PaPuN2Se (space group I4mm) | r²SCAN | on-site magnetic moment m_Pa 0.12 Bohr magnetons | on-site magnetic moment m_Pu 4.22 Bohr magnetons | on-site magnetic moment m_N -0.06 Bohr magnetons | on-site magnetic moment m_Se -0.04 Bohr magnetons
Ti5MoGa2 (space group P-4m2, No. 115) | r²SCAN | on-site magnetic moment m_Mo -0.05 Bohr magnetons
AgAl2Se4 (space group I-4) | r2SCAN+rVV10 | on-site magnetic moment m_Ag 0.14 Bohr magnetons | on-site magnetic moment m_Se 0.10 Bohr magnetons
U2SbN2 (space group I4/mmm) | r²SCAN | on-site magnetic moment m_U 1.37 Bohr magnetons | on-site magnetic moment m_Sb -0.23 Bohr magnetons | on-site magnetic moment m_N -0.13 Bohr magnetons
TiMoCrMn (space group F-43m, No. 216) | r²SCAN | on-site magnetic moment m_Ti -0.39 Bohr magnetons | on-site magnetic moment m_Mo -0.46 Bohr magnetons | on-site magnetic moment m_Cr 0.93 Bohr magnetons | on-site magnetic moment m_Mn 0.93 Bohr magnetons
AlMo4Se8 (space group F-43m, No. 216) | r²SCAN | on-site magnetic moment m_Mo 0.19 Bohr magnetons
BaMgRhAl2 (space group P4/mmm, No. 123) | r²SCAN | on-site magnetic moment m_Ba 0.12 Bohr magnetons | on-site magnetic moment m_Rh 0.16 Bohr magnetons
Mn3Si (space group Pmmn) | r²SCAN | on-site magnetic moment m_Si -0.08 Bohr magnetons
Y2MgFe (space group P4/mmm) | r²SCAN | on-site magnetic moment m_Y -0.20 Bohr magnetons | on-site magnetic moment m_Fe 2.76 Bohr magnetons
La3NiSn3 (space group C2/m, No. 12) | r²SCAN | on-site magnetic moment m_Ni 0.03 Bohr magnetons
Li2AgIrCl8 (space group P-1, No. 2) | r²SCAN | on-site magnetic moment m_Ir 0.24 Bohr magnetons
Rb3Cu2NiCl9 (space group P-3m1, No. 164) | r2SCAN+U | on-site magnetic moment m_Cu 0.53 Bohr magnetons | on-site magnetic moment m_Ni -1.60 Bohr magnetons
BiMnRhO6 (space group P42nm, No. 102) | r2SCAN+U | on-site magnetic moment m_Mn 3.00 Bohr magnetons | on-site magnetic moment m_Rh -0.19 Bohr magnetons
Am2CrGa6 (space group Fm-3m, No. 225) | r²SCAN | on-site magnetic moment m_Am 6.39 Bohr magnetons | on-site magnetic moment m_Cr -3.18 Bohr magnetons
Tl2HgNpI6 (space group R3, No. 146) | r2SCAN+U | on-site magnetic moment m_Np 3.19 Bohr magnetons
Co3Te8 (space group R-3) | r²SCAN | on-site magnetic moment m_Co 0.57 Bohr magnetons
NiPd2Pt3 (space group C2/c, No. 15) | r²SCAN | on-site magnetic moment m_Ni 1.24 Bohr magnetons | on-site magnetic moment m_Pd 0.29 Bohr magnetons
Ag6ScF12 (space group R-3, No. 148) | r²SCAN | on-site magnetic moment m_Ag 0.32 Bohr magnetons
Cr4GeSe8 (space group R-3m) | r²SCAN | on-site magnetic moment m_Ge -0.03 Bohr magnetons
Ni5Rh2Cu2 (space group C2/m, No. 12) | r²SCAN | on-site magnetic moment m_Rh 0.79 Bohr magnetons | on-site magnetic moment m_Cu 0.07 Bohr magnetons
Al2CrS4 (space group Fd-3m, No. 227) | r²SCAN | on-site magnetic moment m_Al 0.04 Bohr magnetons | on-site magnetic moment m_Cr 3.27 Bohr magnetons
C2H14F4N2O2V (space group P-1, No. 2) | r2SCAN+U+rVV10 | on-site magnetic moment m_V 0.73 Bohr magnetons
Ba2CeFeO6 (space group Fm-3m, No. 225) | r2SCAN+U | on-site magnetic moment m_Ce 0.04 Bohr magnetons | on-site magnetic moment m_Fe 3.63 Bohr magnetons
Ti3NbSn2 (space group Cmmm, No. 65) | r²SCAN | on-site magnetic moment m_Nb -0.06 Bohr magnetons
LaEu3Si4 (space group Pmm2) | r²SCAN | on-site magnetic moment m_La 0.16 Bohr magnetons
HfMnPd14 (space group P4/mmm, No. 123) | r²SCAN | on-site magnetic moment m_Hf -0.04 Bohr magnetons | on-site magnetic moment m_Mn 4.20 Bohr magnetons
VP4O12 (space group C2/m) | r2SCAN+U | on-site magnetic moment m_V 0.82 Bohr magnetons
NH4Fe(HCO2)Cl2 (space group C2/c, No. 15) | r2SCAN+U+rVV10 | on-site magnetic moment m_Fe 3.44 Bohr magnetons | on-site magnetic moment m_Cl 0.06 Bohr magnetons
lithium gadolinium tungstate (space group P-1, No. 2) | r²SCAN | on-site magnetic moment m_Gd 6.88 Bohr magnetons
Na5Ce2F12 (space group C2/m) | r2SCAN+U | on-site magnetic moment m_Ce 0.48 Bohr magnetons
Ti3VNi12 (space group P4/mmm) | r²SCAN | on-site magnetic moment m_V 1.13 Bohr magnetons
YCo3ZnB (space group P6/mmm, No. 191) | r²SCAN | on-site magnetic moment m_Co 0.98 Bohr magnetons | on-site magnetic moment m_Zn -0.03 Bohr magnetons | on-site magnetic moment m_B -0.07 Bohr magnetons